First-principles data

With r2SCAN+rVV10, we obtain for NaBiSe2 (C2/c) a volume of the conventional unit cell (16 atoms) of 422.6 Å³.